First-principles data

r2SCAN predicts that L12 ScPt3 (space group Pm-3m) has an electron-phonon coupling strength λ of 0.333 and an electron mean free path at room temperature of 8.700 nm.
PBEsol predicts that TiMo (space group P21/m) has an electron-phonon coupling strength λ of 0.675 and an electron mean free path at room temperature of 3.396 nm.
PBEsol gives TaTiMo2 (space group Fm-3m) an electron-phonon coupling strength λ of 0.694 and an electron mean free path at room temperature of 4.847 nm.
r2SCAN predicts that ScSe (space group Fm-3m) (lattice fixed to that of ScS) has an electron-phonon coupling strength λ of 0.644 and an electron mean free path at room temperature of 4.006 nm.
r2SCAN gives B2 YMg an electron-phonon coupling strength λ of 0.388 and an electron mean free path at room temperature of 4.067 nm.
PBEsol predicts that fluorite-type CoSi2 (under 15 GPa pressure) has an electron-phonon coupling strength λ of 0.341 and an electron mean free path at room temperature of 12.84 nm.
PBEsol predicts that FeB-type TiB has an electron-phonon coupling strength λ of 0.271 and an electron mean free path at room temperature of 7.331 nm.
r2SCAN gives AlB2-type ScB2 (space group P6/mmm) ((10-10) plane strained biaxially by +0.8%) an electron-phonon coupling strength λ of 0.326 and an electron mean free path at room temperature of 12.81 nm.